Calculated properties

monoclinic HfZrBi4 in P2/m
functional: r2SCAN+rVV10
per-atom electron population of the occupied Bi(6p) states: 3.2
centroid of the occupied Bi 6p PDOS (EF = 0): -2.78 eV

tetragonal WCrN in P4/nmm
functional: PBEsol
minimum optical phonon frequency ω_min at the Γ point (imaginary modes negative): 89.24 cm⁻¹

monoclinic HgZn2Te3 in Cc, point defect V(Te), Wyckoff site 4a, x = 0.14, y = 0.09, z = 0.39
functional: DD-RSH-CAM
ε(+2/0) − Ev: 0.54 eV
Ec − ε(+2/0): 1.24 eV
ε(0/-2) − Ev: 1.21 eV
Ec − ε(0/-2): 0.58 eV

L12 Ni3Mn in Pm-3m, on the lattice of Ni3Pd
functional: LAK
remark: doubtful
mean Fermi speed: 4.365 10⁵ m/s